Simulation summary

We ran DFT (r2SCAN) on Th₂ScN₃Se (space group R3m, No. 160) and found that its unit cell volume (hexagonal axes) is 376.3 Å³, its number of formula units Z is 3 and its volume per atom is 17.92 Å³.
We ran DFT (r2SCAN) on Pd₂Cu₃AgO₆ (space group Pmna, No. 53) and found that its unit cell volume (24 atoms) is 285.1 Å³ and its volume per atom is 11.88 Å³.
When Ga₂SeS (space group P6̄m2, No. 187) is calculated with PBE+D3, the unit cell volume is 191.5 Å³ and the number of formula units Z is 2.
When Li2HfP2 (space group P-3m1) is calculated with DFT (r2SCAN), the unit cell volume is 83.85 Å³ and the number of atoms in the cell is 5.
When Pb₃Sn (space group R3m, No. 160) is calculated with HISS, the unit cell volume (hexagonal axes) is 938.0 Å³, the number of atoms in the cell is 24 and the volume per atom is 39.08 Å³.
We ran SevenNet-0 (machine-learned potential) on NbTi₂CrN₄ (space group R3m, No. 160) and found that its unit cell volume (hexagonal axes) is 236.9 Å³ and its number of atoms in the cell is 24.
When NaYS2 (space group R-3m) is calculated with DFT-PBE, the unit cell volume (hexagonal axes, 12 atoms) is 275.9 Å³ and the volume per atom is 22.99 Å³.
We ran DFT-PBE on ordered Hf₀.₂₅Ti₀.₇₅Si₀.₅Ge₀.₅ (space group Pm, No. 6) and found that its unit cell volume is 129.4 Å³, its number of atoms in the cell is 8 and its volume per atom is 16.17 Å³.
We ran r2SCAN+U on MoNaO₂ (space group R3̄m, No. 166) and found that its unit cell volume (hexagonal axes) is 140.5 Å³ and its number of formula units Z is 3.
When W₂TaN₃ (space group R32, No. 155) is calculated with DFT (LDA), the unit cell volume (hexagonal axes, Z = 3) is 180.3 Å³.
When LiTiTe2 (space group P-3m1) is calculated with DFT-PBE, the unit cell volume (Z = 1) is 94.60 Å³.
When BiAs3Se6 (space group P21/m) is calculated with PET-MAD-S 1.6 (machine-learned potential), the unit cell volume is 548.2 Å³ and the number of atoms in the cell is 20.
When GaCuI₄ (space group I4̄, No. 82) is calculated with DFT (r2SCAN), the unit cell volume (12 atoms) is 454.3 Å³.
When GaW₆Ti (space group Amm2, No. 38) is calculated with PET-OMat-S (machine-learned potential), the unit cell volume is 256.6 Å³ and the number of atoms in the cell is 16.
We ran PET-OMat-S (machine-learned potential) on In₂NP (space group P3m1, No. 156) and found that its unit cell volume (Z = 1) is 84.13 Å³ and its volume per atom is 21.03 Å³.
We ran PET-MAD-S 1.6 (machine-learned potential) on Al4AsPSb2 (space group P2/m) and found that its unit cell volume is 162.0 Å³, its number of atoms in the cell is 8 and its volume per atom is 20.25 Å³.